According to r2SCAN, AuLa4Ni3 (space group Pmm2) has a single-crystal elastic constant C44 of 24.9 GPa, a single-crystal elastic constant C55 of 12.3 GPa and a single-crystal elastic constant C66 of 15.7 GPa.
At the HSE06 level, BaZr4O9 (space group Pmmn) (on the lattice of BaTi4O9) shows a theoretical E_g (direct) of 4.893 eV.